Simulation summary

ordered In₀.₅Ga₀.₅Se (C2/m, No. 12), two-dimensional structure, 3 layers thick
functional: PET-OMat-S+D3(BJ) (machine-learned potential)
cleaving energy: 0.43 J/m²

BiSbTe₃ (R3m, No. 160), two-dimensional structure, 3 layers thick
functional: PBEsol+D3(BJ)
cleaving energy: 0.80 J/m²